Computed values

formula & space group & system & theory & electronic heat capacity coefficient γ [mJ/(mol K²)] \\
\hline
Nb$_4$W$_3$ & R$\bar{3}$m, No. 166 & - & PBEsol+DMFT & 14.490 \\
LaCoC$_2$ & Cc, No. 9 & - & PBEsol+DMFT & 3.364 \\
Sc$_3$Ni$_2$Zn & P4/mmm, No. 123 & - & PBEsol+DMFT & 10.038 \\
PdSe2 & Pa-3 & +0.75% biaxial strain in the (001) plane & PBEsol+DMFT & 4.911 \\
NbZnGa & P4/nmm, No. 129 & - & PBEsol+DMFT & 1.416 \\
Er$_2$RuAu$_3$Sn$_2$ & P$\bar{4}$m2, No. 115 & - & PBEsol+DMFT & 15.576 \\
BaSrRu$_2$O$_6$ & I$\bar{4}$2m, No. 121 & - & PBEsol+DMFT & 71.54 \\
ZnRuPd$_6$ & P4/mmm, No. 123 & - & PBEsol+DMFT & 43.776 \\